First-principles data

crystal	symmetry	system	method	remark	result	experiment
CsCuS	Cmcm	at 300 K	r²SCAN+rVV10	-	median speed of heat-carrying phonons along the highest-κ direction 1.5 km/s; median relaxation time τ of the heat carriers in the direction of maximum thermal conductivity 2.9 ps	-
Mg₈SeSTe₆	Pm	+2% uniaxial strain along [010]	HSE06 hybrid DFT	-	maximum first-shell bond length around selenium 2.597 angstrom; mean lateral strain ε_lat -0.699 %	-
PbCuInCl6	P-31c	-	r²SCAN+rVV10	-	electric field gradient (EFG) V_zz at indium nuclei 0.67 ×10²¹ V/m²; η of the EFG at In 0.00; absolute value of eQV_zz/h at the indium nucleus 12.6 MHz; highest ν_NQR(In) 2.10 MHz; electric field gradient (EFG) V_zz at chlorine nuclei -10.4 ×10²¹ V/m²; η of the EFG at Cl 0.93	-
Y2Mg3Au2	C2/m	-	r2SCAN meta-GGA	metallic, and in good metals electrons carry most of the heat	K/μ 2.18; longitudinal sound velocity 4.02 km/s; S-wave velocity V_S 2.15 km/s; Debye-averaged speed of sound 2.40 km/s; Debye temperature 252 K; glass limit of κ_lat 0.58 W/mK	-
Sr2NiO3Cl	-	(100) film, about 8 Å thick	optPBE-vdW	-	ionization potential (IP) 4.8 eV	-
USb₂O₆	C2/m	(001) slab, outermost layer O, subsurface Sb, from the bulk band edges	HSE06 hybrid DFT	-	surface ionization potential (IP) 6.1 eV	-
YbAg₂Si₂	I4/mmm	-	r2SCAN meta-GGA	-	modulus of rigidity 47.8 GPa; E 122 GPa; transverse contraction ratio 0.28; density 7.98 g/cm^3; hydrostatic bulk modulus 91.9 GPa; A^U 0.10	-
monoclinic molybdenum dioxide	P2₁/c	(010) slab, outermost layer O, subsurface O and 2 Mo	r2SCAN meta-GGA	-	workfunction 6.1 eV	MoO2 (P21/c): work function = 5.9 eV (photoemission spectroscopy)
Mg₃HgS₄	Pmn2₁	sulfur self-interstitial (Sᵢ)	HSE06 hybrid DFT	further charges may be stable	(4+/2+) defect level above the top of the valence band 0.03 eV; (4+/2+) defect level below the bottom of the conduction band 3.19 eV; (2+/0) defect level above the top of the valence band 0.90 eV; (2+/0) defect level below the bottom of the conduction band 2.32 eV; (0/2-) defect level above the top of the valence band 2.90 eV; (0/2-) defect level below the bottom of the conduction band 0.32 eV	-
quartz-type germania	-	fluorine-on-oxygen substitution next to a fluorine-on-oxygen substitution (F_O–F_O)	r2SCAN meta-GGA	-	(2+/0) defect level above the top of the valence band 2.22 eV; (0/2-) defect level above the top of the valence band 4.38 eV	-
Au3Zn2Al	Cmmm	at 5 GPa	GGA-PBEsol	-	average volume per atom 15 Å³ per atom	-
Y(OH)Se	P2₁/m	-	r2SCAN meta-GGA	-	pressure derivative of the band gap -17.5 meV/GPa; calculated slope of E_g versus the natural logarithm of volume 1.15 eV; calculated direct band gap deformation potential ∂E_g,dir/∂ln V 1.41 eV; hydrostatic bulk modulus 65.5 GPa	-
Ba2NiPd	R3m	-	r²SCAN+rVV10	-	electronic density of states at the Fermi level N(E_F) 0.56 per eV per atom	-
CaLaPd4Ge2	P-6m2	-	r2SCAN meta-GGA	-	ρλ figure of merit along the worst transport axis 45.1 ×10⁻¹⁶ Ω m²	-
Ca₃SbAs	Pmmn	n-type conduction	HSE06 + spin-orbit coupling	-	peak thermoelectric power factor per relaxation time at 300 K 13 ×10¹⁰ W/(m K² s); peak thermoelectric power factor per relaxation time at 600 K 34 ×10¹⁰ W/(m K² s); peak thermoelectric power factor per relaxation time at 900 K 52 ×10¹⁰ W/(m K² s)	-
CaSn₅Te₆	C2/m	-	HSE06 + spin-orbit coupling	-	intrinsic conductivity per unit relaxation time (σ/τ) at T = 300 K 3.1e-05 ×10¹⁸ per Ω m s; intrinsic conductivity per unit relaxation time (σ/τ) at T = 600 K 0.019 ×10¹⁸ per Ω m s; intrinsic conductivity per unit relaxation time (σ/τ) at T = 900 K 0.27 ×10¹⁸ per Ω m s	-